rock salt TeY [Fm-3m] was studied in r2SCAN+rVV10, where its magnetization M equals 0.0 μB/atom.
Within DFT-r2SCAN, Cr2Ge3PdTi3 [Amm2] is found to have a magnetization M of 0.3 μB/atom.
Cs5AuSn4 [I-4] was studied in DFT-r2SCAN, where its magnetization M equals 0.0 μB/atom.
NiRu6V5 [Immm] was studied in DFT-r2SCAN, where its magnetization M equals 0.1 μB/atom.
Within DFT-r2SCAN, Cu3NaS4V [P-43m] is found to have a magnetization M of 0.1 μB/atom.
Within r2SCAN+rVV10, Au2MgS2 [P41212] is found to have a magnetization M of 0.0 μB/atom.
Within HSEsol, CdTe3Zn2 [Imm2] is found to have a magnetization M of 0.0 μB/atom.
BiFeO3 [Cc] was studied in r2SCAN+rVV10, where its magnetization M equals 0.0 μB/atom. Experiment gives BiFeO3 (perovskite) a saturation moment per atom of 0.01 μB (in a saturating field, 5 K, weak ferromagnetism of canted antiferromagnet, epitaxial film, SQUID magnetometry).
Ba4Mo3O10 [I4/mmm] was studied in DFT-r2SCAN, where its magnetization M equals 0.0 μB/atom.
S3SnZr [Pnma] was studied in r2SCAN+rVV10, where its magnetization M equals 0.0 μB/atom.
Within DFT-r2SCAN, TiAg4Zn5 [P4/mmm] is found to have a magnetization M of 0.1 μB/atom.
Within GAM, CCrHfN [Fdd2] is found to have a magnetization M of 0.7 μB/atom.
the (100) CoNi2Pt surface [I-4m2] (9.0 Å slab) was studied in DFT-PBEsol, where its magnetization M equals 0.9 μB/atom.
VRu2Si [P42/mmc] was studied in HLE17, where its magnetization M equals 0.3 μB/atom.
L12 Al3Pu was studied in DFT-r2SCAN, where its magnetization M equals 0.0 μB/atom.
Within r2SCAN-L, SrRh2O6 [P-31m] is found to have a magnetization M of 0.3 μB/atom.
AcB2CoFe [I-4m2] was studied in DFT-r2SCAN, where its magnetization M equals 0.0 μB/atom.
Within DFT-r2SCAN, CuF6RbSr [Imma] is found to have a magnetization M of 0.0 μB/atom.
CsHf2Sc5Te12 [P-3] was studied in r2SCAN+rVV10, where its magnetization M equals 0.0 μB/atom.
Within DFT-r2SCAN, L21 AlPd2Ti is found to have a magnetization M of 0.0 μB/atom.
Within BLYP, Si3U [Pm-3m] is found to have a magnetization M of 0.0 μB/atom.
O24SiSr8Ti7 [P4/m] was studied in DFT-r2SCAN, where its magnetization M equals 0.0 μB/atom.
Within DFT-r2SCAN, In4MnPd5 [P4/mmm] is found to have a magnetization M of 0.4 μB/atom.
Co2NbP3 [P-6m2] was studied in r2SCAN+rVV10, where its magnetization M equals 0.0 μB/atom.